compound; symmetry; system; theory; remark; result
YSnF7 (100); P21, no. 4; F-terminated, with F and F beneath; r2SCAN; -; theoretical gap at face 4.97 eV
MgSb2O2(PO4)2; P1; -; r2SCAN; -; "hole density of states mass 3.8 m_e; effective density of valence states at 300 K 1.9e+20 per cm³; distance to the next valence band 0.71 eV"
Mn3CoNi4Al8; I4/mmm, no. 139; -; r2SCAN; doubtful; "orbital moment of the most magnetic element 0.015 μB; energy of mixing from MnNiAl2 and CoNiAl2 in the P4/mmm structure 34.65 meV/atom; Poisson's ratio (Hill average) 0.258; longitudinal speed of sound in a polycrystal 6.116 km/s; transverse speed of sound in a polycrystal 3.494 km/s; elastic Debye temperature 499.4 K"
Ag2BiF6; Pmn21, no. 31; -; r2SCAN; -; "mean Bader basin volume (Ag) 17.5 Å³; mean Bader basin volume (Bi) 16.9 Å³; mean Bader basin volume (F) 14.1 Å³"
Cd2GeP4; Pnma, no. 62; -; r2SCAN; -; "elastic constant (C11) 84.1 GPa; elastic constant (C12) 29.0 GPa; elastic constant (C13) 47.3 GPa; elastic constant (C22) 131 GPa; elastic constant (C23) 45.2 GPa; elastic constant (C33) 111 GPa"
Y4AsTe3; Cmmm, no. 65; neutral N at an interstitial site (N_i), calculated in a cell of 32 atoms; r²SCAN+D3(BJ)-ATM+SOC; -; density of states within about 0.4 eV of the Fermi level 0.374 states/eV per atom
Na4CrRh3S8; R-3m; -; r²SCAN shifted to the HSE06 gap; -; "refractive index at long wavelengths 2.81; electronic permittivity 7.91; refractive index at 589 nm 3.20; birefringence at long wavelengths 0.456; birefringence at 589 nm 0.609; onset of direct absorption at 1 per μm 2.36 eV"
Au4Zn2In; R-3m, no. 166; -; r2SCAN; -; volume 18.2 Å³/atom
La3GeTe2; Immm, no. 71; -; r²SCAN+rVV10; -; volume 32.9 Å³/atom
Sc5GeBi4; I4/m, no. 87; -; r²SCAN+rVV10; -; resistivity times mean free path along worst axis 34.3 ×10⁻¹⁶ Ω m²
RbEu(NH2)3; C2/c; -; r2SCAN; -; "log moment slope with log volume -0.05; hydrostatic bulk modulus 9.3 GPa"
molybdomenite (PbSeO3); -; Pb_i diffusion, ion charge: 2, path: the easiest; r²SCAN on a learned potential's paths; -; migration barrier 0.79 eV
TiV2Pt9; P4/mmm; -; r2SCAN; metallic, and in good metals electrons carry most of the heat; "bulk over shear modulus 2.18; longitudinal sound speed 4.79 km/s; transverse sound speed 2.56 km/s; mean sound speed 2.86 km/s; Debye temperature 345 K; minimum lattice thermal conductivity 0.91 W/(m K)"
Y4Mg3Mn2; P2/m, no. 10; -; r2SCAN; -; "elastic constant (C11) 83.4 GPa; elastic constant (C12) 22.7 GPa; elastic constant (C13) 33.9 GPa; elastic constant (C22) 71.2 GPa; elastic constant (C23) 28.3 GPa; elastic constant (C33) 66.7 GPa"
Zr2Ir6B; P4/mmm; -; r2SCAN; -; "mean Bader charge (Zr) 1.91 e; mean Bader charge (Ir) -0.66 e; mean Bader charge (B) 0.16 e"
ordered CaNi2Sn0.5Si0.5; P-3m1, no. 164; -; r2SCAN; -; "states at the Fermi level per eV per atom of its element (Ca 3d) 0.23; states at the Fermi level per eV per atom of its element (Ni 3d) 0.54; states at the Fermi level per eV per atom of its element (Sn 5s) 0.025; states at the Fermi level per eV per atom of its element (Sn 5p) 0.45; states at the Fermi level per eV per atom of its element (Si 3p) 0.41"
Sn4As3; R-3m, no. 166; -; r2SCAN; -; "plasma energy 5.0 eV; root mean square Fermi speed 0.91 ×10⁶ m/s; states of both spins at Fermi level 0.29 per eV per atom; electron phonon coupling lambda 0.48; transport electron phonon coupling 0.50; phonon energy below which half of the transport coupling lies 12 meV"
Au4Sb2Te3; C2/m, no. 12; Mössbauer signal from 121Sb nuclei; r²SCAN+rVV10; -; "isomer shift against InSb (Sb) -2.51 mm/s; quadrupole coupling (Sb) 4.75 mm/s; field gradient Vzz (Sb) -10.8 ×10²¹ V/m²; field gradient's asymmetry (Sb) 0.28"
Pr(HF)(BF4)2F; P21/m; (001) surface, ending in half a plane of F over F; r2SCAN; 4f levels left out; "filled surface states above valence top 0.92 eV; tensile surface stress averaged over directions 0.1 N/m"
C2P2O6S2; C2/c, no. 15; at 6 GPa; r²SCAN+D3(BJ); -; volume 12.5 Å³/atom
ordered Sr0.75Ca0.25Ag; Pm, no. 6; -; r2SCAN; -; "plasma frequency 3.27 eV; rms Fermi velocity 4.74 ×10⁵ m/s; resistivity times mean free path 23.7 ×10⁻¹⁶ Ω m²; lowest plasma frequency 2.83 eV; highest plasma frequency 3.89 eV; resistivity times mean free path along best axis 17.8 ×10⁻¹⁶ Ω m²"
Ca3Al3Si2NbO14; P321, no. 150; substitutional Hg impurity at the Al site (Hg_Al), 1 of 6 replaced; HSE06; -; substitution energy 9.78 eV
Be2Sn2As3P; C2; Sb on Sn's site; r²SCAN with HSE06 band edges; -; "zero phonon line (hole capture at charge 0) 0.96 eV; relaxation energy (hole capture at charge 0) 0.18 eV; mean phonon energy (hole capture at charge 0) 28 meV; lower bound on the Huang Rhys factor (hole capture at charge 0) 6.4; classical barrier to nonradiative capture (hole capture at charge 0) 0.84 eV; emission peak if radiative (hole capture at charge 0) 0.78 eV"
Cs8Co3MnW2Re2N14; P1, no. 1; -; r2SCAN; -; magnetic moment 0.00 μB/atom
zinc-blende CdSe; -; substitutional As impurity at the Se site (As_Se); r²SCAN+rVV10 with HSE06 band edges; -; "unpaired electrons (charge +1) 2; unpaired electrons (charge 0) 1; unpaired electrons (charge -1) 0.00"
IrRu3; P63/mmc, no. 194; -; r2SCAN; -; volume 13.7 Å³/atom
Pd2Zn; Pnma, no. 62; -; r2SCAN; -; "mean Bader basin volume (Pd) 16.0 Å³; mean Bader basin volume (Zn) 10.9 Å³"
Ag2AuSn4; C2/m, no. 12; -; r2SCAN; -; bulk modulus 69 GPa
RbLa2NbO6; C2/m, no. 12; -; r2SCAN; -; "electrons per atom (filled shells, Rb 4p) 5.9; band centre from the valence band top (filled shells, Rb 4p) -9.21 eV; electrons per atom (filled shells, La 5d) 1.1; band centre from the valence band top (filled shells, La 5d) -2.00 eV; electrons per atom (filled shells, La 4f) 0.2; band centre from the valence band top (filled shells, La 4f) -0.97 eV"
C10H14S2; C2/c, no. 15; -; r²SCAN+rVV10; -; "energy above hull 100 meV/atom; cohesive energy 4.53 eV/atom; density 1.32 g/cm³"
Bi2Te2Se/InSe vdW heterojunction; -; -; r²SCAN+rVV10; -; "binding energy 12.7 meV/Å²; spacing 3.54 Å; interface dipole -0.0400 eV"
KScH2As2O8; C2/c, no. 15; -; r2SCAN; -; theoretical least direct gap 4.99 eV